Calculated properties

Task: estimate the a dielectric-dependent hybrid with spin–orbit coupling result for a BiSc0.25Ga0.75O3/KSb0.5Nb0.5O3 heterostructure, coherently strained to (001)-oriented SrTiO3 (remark: this method failed a lab check: barrier for electrons).
Answer: CBM of the second layer relative to the first layer 0.437 eV

Task: estimate the a dielectric-dependent hybrid with spin–orbit coupling result for a β-AlGaO3/β-Ga0.5Al1.5O3 heterostructure, coherently strained to (010)-oriented β-Ga0.5Al1.5O3.
Answer: CBM of the second layer relative to the first layer 0.421 eV, calculated band gap of the first layer 6.50 eV and calculated band gap of the second layer 7.06 eV

Q: What does HSE06 with spin–orbit coupling give for an Al0.3125Ga0.6875As0.0625Sb0.9375/Al0.9375In0.0625Sb heterostructure, coherently strained to (110)-oriented InP0.5625Sb0.4375?
A: The CBM of the second layer relative to the first layer is 0.418 eV, the VBM of the first layer relative to the second layer is 0.273 eV, the calculated band gap of the first layer is 0.790 eV and the calculated band gap of the second layer is 1.480 eV.

Task: estimate the HSE06 with spin–orbit coupling result for In0.3125Al0.6875As0.5P0.5/ZnS0.5625Te0.4375 on Ge(110) (remark: this method failed a lab check: barrier for electrons).
Answer: CBM of the second layer relative to the first layer 0.224 eV

Task: estimate the HSE06 with spin–orbit coupling result for Zn0.875Cd0.125S0.6875Te0.3125/Cd0.1875Mg0.8125S on GaAs(001).
Answer: CBM of the second layer relative to the first layer 0.273 eV, VBM of the first layer relative to the second layer 1.67 eV, calculated band gap of the first layer 1.95 eV and calculated band gap of the second layer 3.89 eV

Task: estimate the HSE06 with spin–orbit coupling result for GaAs0.6875Sb0.3125/AlAs on AlAs(001).
Answer: CBM of the second layer relative to the first layer 0.0330 eV, VBM of the first layer relative to the second layer 1.06 eV, calculated band gap of the first layer 0.900 eV and calculated band gap of the second layer 1.99 eV

Task: estimate the HSE06 with spin–orbit coupling result for an InP0.75As0.25/In0.1875Al0.6875Ga0.125As heterostructure, coherently strained to (001)-oriented InP.
Answer: CBM of the second layer relative to the first layer 0.624 eV, VBM of the first layer relative to the second layer -0.014 eV, calculated band gap of the first layer 1.094 eV and calculated band gap of the second layer 1.703 eV

Q: What does a dielectric-dependent hybrid with spin–orbit coupling give for β-AlGaO3/β-Al0.5Ga1.5O3 on β-Ga2O3(−201)?
A: The CBM of the second layer relative to the first layer is -0.492 eV, the calculated band gap of the first layer is 6.05 eV and the calculated band gap of the second layer is 5.41 eV.